First-principles data

Calculations on MoKP2O7 (#14) with r2SCAN+U yield a CBM effective mass of 25.00 m_0.

Calculations on LaBaLiTeO6 (#216) with r²SCAN yield a CBM effective mass of 32.00 m_0.

With r2SCAN+rVV10, we obtain for NbNa2KBr8 (#2) a CBM effective mass of 3.00 m_0.

Calculations on Li3NaB2F10 (#12) with r²SCAN yield a CBM effective mass of 0.68 m_0.

Calculations on C2H6N4O (P21/c) with r2SCAN+rVV10 yield a CBM effective mass of 2.00 m_0.

Calculations on C10H6S2 (#2) (1 GPa) with r2SCAN+D3(BJ) yield a CBM effective mass of 1.32 m_0.

With r²SCAN, we obtain for alpha-cuprous tetrachloroaluminate a CBM effective mass of 0.43 m_0.

Calculations on Al5AsSb4 (#160) with PBEsol yield a CBM effective mass of 0.11 m_0.

Calculations on MgCdZn2S4 (P-42m) with r2SCAN+D4 yield a CBM effective mass of 0.21 m_0.

Calculations on TlHSe (#6) with AK13 yield a CBM effective mass of 0.51 m_0.

With r²SCAN, we obtain for Ca2AgCuS2F2 (P-4m2) a CBM effective mass of 0.38 m_0.

With r²SCAN, we obtain for K2NaI3 (#164) a CBM effective mass of 0.32 m_0.